Computed values

Q: What does WC give for La3Cu (space group Imm2)?
A: The D(E) averaged from about 0.2 eV below to about 0.2 eV above EF is 1.171 states/eV per atom and the average electron speed at the Fermi level is 2.645 10⁵ m/s.